Computed values

At the HSE06+D3 level, a sheet of ZrSHCl (R3m) (1 layer) shows a cleavage energy of 0.29 J/m².